Computed values

Formula, Space group, Theory, Remark, Result
LiHfNO, No. 187, MACE-MPA-0 (machine-learned potential), -, unit cell volume (Z = 1) 48.01 Å³
Cs2NiSnBr6, No. 225, r2SCAN+rVV10, -, unit cell volume 1284 Å³; number of atoms in the cell 40
Ba2SrMg3O6, No. 5, SevenNet-0 (machine-learned potential), -, unit-cell volume 408.6 Å³; number of atoms in the cell 24
La3GeTe2, C2/m, r2SCAN+rVV10, -, unit cell volume 789.6 Å³; number of formula units Z 4; volume per atom 32.90 Å³
Ca3CoC4, No. 12, HSE06 hybrid DFT, -, volume of the unit cell (16 atoms) 245.4 Å³; volume per atom 15.34 Å³
AlSbO3, R3m, PBE0, -, "unit cell volume (hexagonal axes, Z = 3) 169.9 Å³"
hexagonal barium cobaltite, -, PET-OMat-S (machine-learned potential), -, unit-cell volume 136.2 Å³; number of formula units Z 2
Hf4CN3, No. 221, GGA-PBE, -, unit cell volume 94.96 Å³; number of formula units Z 1
Ca3MnGa3Ge2, No. 189, r2SCAN meta-GGA, -, unit cell volume (Z = 1) 186.2 Å³
AgTa2F12, No. 2, r2SCAN+rVV10, -, cell volume V 208.9 Å³; number of formula units Z 1
LiAg6Al, No. 123, r2SCAN meta-GGA, -, unit cell volume (Z = 1) 132.6 Å³
In2GaAsSb2, No. 156, RPBE, -, volume of the conventional unit cell 199.1 Å³; number of atoms in the cell 6; volume per atom 33.19 Å³
aluminum (Al), No. 166, GGA-PBEsol, -, "cell volume V (hexagonal axes, 36 atoms) 835.3 Å³; volume per atom 23.20 Å³"
hafnium silicate (HfSiO4), No. 3, GGA-PBE, -, cell volume 283.2 Å³; number of atoms in the cell 18
HgZn2Se3, Fdd2, r2SCANh, -, unit-cell volume (96 atoms) 2367 Å³
K4AsF, No. 166, SevenNet-0 (machine-learned potential), doubtful: it relaxed to a cell whose proportions differ from the given one's by over 8%, "cell volume V (hexagonal axes, Z = 3) 538.2 Å³; volume per atom 29.90 Å³"
tin dioxide (SnO2), No. 12, r2SCAN+rVV10, -, unit-cell volume 227.2 Å³; number of atoms in the cell 18
GdY2Ag3In3, No. 38, GGA-PBEsol, -, cell volume (Z = 2) 406.9 Å³
AcPd2Sn2, No. 70, r2SCAN meta-GGA, -, volume of the unit cell (Z = 8) 981.6 Å³; volume per atom 24.54 Å³
In2Ga4Te5Se, No. 8, PET-OMAD-S+D3(BJ) (machine-learned potential), -, cell volume V (24 atoms) 678.7 Å³
perovskite potassium copper fluoride, No. 140, r2SCAN+rVV10, -, cell volume (20 atoms) 260.2 Å³
BaMgAgBi, F-43m, MACE-MPA-0 (machine-learned potential), -, cell volume V (16 atoms) 483.7 Å³; volume per atom 30.23 Å³
NbIn, No. 123, r2SCAN meta-GGA, -, cell volume 38.90 Å³; number of formula units Z 1
PbMg4SeTe4, No. 139, DFT-LDA, -, unit cell volume (20 atoms) 521.1 Å³